We ran r2SCAN-L on IrAg2CuAl4 (P3m1) and found that its volume is 15.9 Å³/atom.